Simulation summary

r2SCAN+rVV10 with HSE06 band edges gives Se on W's site in W2MoSe6 [P-6m2] a number of unpaired electrons per defect of charge 0 of 0.00, a number of unpaired electrons per defect of charge -1 of 1 and a number of unpaired electrons per defect of charge -2 of 0.00.
r2SCAN+rVV10 gives the (100) face of Ba<sub>2</sub>GaGeN [P2<sub>1</sub>/m, #11] (terminated by BaN over Ba) a surface energy σ of 0.52 J/m2.
DFT (r2SCAN) gives La<sub>2</sub>Pt<sub>5</sub>Si [Imm2, #44] a theoretical bandgap energy of 0.00 eV.
DFT (r2SCAN) gives Y<sub>4</sub>AuS<sub>2</sub> [Cmcm, #63] a number of interstitial electrons per formula unit of 0.16.
DFT (r2SCAN) predicts that Y<sub>2</sub>Pt<sub>2</sub>Al [C2/c, #15] (remark: metallic, and in good metals electrons carry most of the heat) has a bulk-to-shear modulus ratio of 2.79, a v<sub>l</sub> of 4.23 km s⁻¹, a transverse wave speed c<sub>T</sub> of 2.08 km s⁻¹, an average sound velocity of 2.34 km s⁻¹, a Debye temp. of 254 K and a minimum phonon thermal conductivity of 0.62 W/(m K).
r2SCAN+rVV10 predicts that C<sub>17</sub>H<sub>13</sub>F<sub>3</sub>O<sub>2</sub>S [P-1, #2] has a shortest H–O distance of 1.01 angstrom, a shortest C–H distance of 1.08 angstrom, a shortest C–O distance of 1.24 angstrom, a C–C nearest-neighbor distance of 1.34 angstrom, a shortest C–F distance of 1.35 angstrom and a shortest C–S distance of 1.77 angstrom.
DFT (r2SCAN) gives the (011) face of Cu<sub>2</sub>GeSeS<sub>2</sub> [Imm2, #44] (terminated by a half-occupied layer of Cu over Se and, on the other side, terminated by a half-occupied layer of Cu over S) an average surface energy of 0.41 J/m2 and a mean direction-averaged surface stress (tensile positive) of -0.2 N/m.
hybrid DFT (HSE06) gives Ba<sub>2</sub>Ni(PO<sub>4</sub>)<sub>2</sub> [P2<sub>1</sub>/c, #14] a largest magnitude of the magnetisation integrated over one Ni-centred atomic sphere of 1.74 Bohr magnetons.
DFT-PBEsol gives a (001) film of Ta3Mo4 (about 11 Å thick ({100} on the underlying cubic axes), with W for the outermost Mo) a WF of 4.31 eV.
DFT (r2SCAN) gives Mg<sub>5</sub>Zr<sub>4</sub> [I4/mmm, #139] (remark: metallic, and in good metals electrons carry most of the heat) a bulk-to-shear modulus ratio of 1.73, a v<sub>l</sub> of 5.24 km s⁻¹, a transverse wave speed c<sub>T</sub> of 2.99 km s⁻¹, an average sound velocity of 3.32 km s⁻¹, a Debye temp. of 349 K and a minimum phonon thermal conductivity of 0.78 W/(m K).
DFT (r2SCAN) gives CaScGaS4 [Imma] an electron effective mass m<sub>n</sub>* (density of states) of 0.27 m_e, an effective density of states at the conduction band edge at 300 K of 3.5e+18 cm⁻³, an energy distance from the lowest conduction band to the next of 1.61 eV, a hole effective mass m<sub>p</sub>* of 0.76 m_e, a valence band DOS mass of 1.1 m_e and an effective valence band density of states (300 K) of 2.8e+19 cm⁻³.
r2SCAN+rVV10 gives C<sub>8</sub>H<sub>10</sub>CdCl<sub>2</sub>N<sub>4</sub> [Pc, #7] a Cd 4d PDOS per atom integrated over occupied states of 10, a cadmium 4d band centre (filled states only, valence band top at zero) of -6.88 eV, a C 2p PDOS per atom integrated over occupied states of 2.8, a carbon 2p band centre (filled states only, valence band top at zero) of -5.12 eV, a N 2p PDOS per atom integrated over occupied states of 3.3 and a nitrogen 2p band centre (filled states only, valence band top at zero) of -4.85 eV.
DFT (r2SCAN) gives CuAl [P2<sub>1</sub>2<sub>1</sub>2<sub>1</sub>, #19] a mean Bader effective charge Q<sub>B</sub> of Cu of -1.21 e and a mean Bader effective charge Q<sub>B</sub> of Al of 1.21 e.
DFT (r2SCAN) predicts that Hf<sub>2</sub>Mn [P-3m1, #164] has an electric field gradient (EFG) V<sub>zz</sub> at hafnium nuclei of -3.29 ×10²¹ V/m², a (V<sub>xx</sub> − V<sub>yy</sub>)/V<sub>zz</sub> at the Hf site of 0.00, an unsigned quadrupole coupling constant (QCC) of Hf of 268 MHz, a highest zero-field quadrupole resonance frequency of the Hf nuclei of 57.5 MHz, an electric field gradient (EFG) V<sub>zz</sub> at manganese nuclei of 4.09 ×10²¹ V/m² and a (V<sub>xx</sub> − V<sub>yy</sub>)/V<sub>zz</sub> at the Mn site of 0.00.
hybrid DFT (HSE06) gives Cs5PaO6 [C2/m] a largest magnitude of the magnetisation integrated over one O-centred atomic sphere of 0.35 Bohr magnetons and a largest magnitude of the magnetisation integrated over one Pa-centred atomic sphere of 0.17 Bohr magnetons.
DFT (r2SCAN) predicts that Sc<sub>6</sub>MgAg<sub>5</sub> [Immm, #71] has a Sc 3d PDOS per atom integrated over occupied states of 1.9, a scandium 3d band centre (filled states only, Fermi level at zero) of -1.59 eV, an Ag 4d PDOS per atom integrated over occupied states of 9.7 and a silver 4d band centre (filled states only, Fermi level at zero) of -5.33 eV.